Calculated properties

| Compound | Symmetry | System | Functional | Remark | (+1/−1) charge transition level above the VBM [eV] | (+1/−1) charge transition level below the CBM [eV] |
|---|---|---|---|---|---|---|
| YBiO3 | R3c, #161 | H interstitial defect | DD-RSH-CAM | further charges may be stable | 3.76 | 1.30 |